Compound, Symmetry, System, Functional, Remark, Result
a-Si₀.₆₃La₀.₃₇O₀.₅₅₈N₀.₈₃₈, -, -, r2SCAN+rVV10, a learned potential made the glass, Cahill-Pohl minimum thermal conductivity at 300 K 1.0 W/(m K); Cahill-Pohl minimum thermal conductivity at high temperature 1.2 W/(m K); longitudinal speed of sound 5.99 km/s; transverse speed of sound 3.23 km/s
BaCaMo₄O₈, #38, +2.4% uniaxial strain along [001], GGA-PBEsol, -, volume 12 Å³/atom
Ni2In-type MnPtGa, -, -, r²SCAN, -, log moment slope with log volume 0.35; hydrostatic bulk modulus 146 GPa
Tl₂ZnSnSe₄, #121, -, r2SCAN+rVV10 shifted to the HSE06 gap, -, refractive index at 589 nm (across c) 3.60; refractive index at 589 nm (along c) 3.58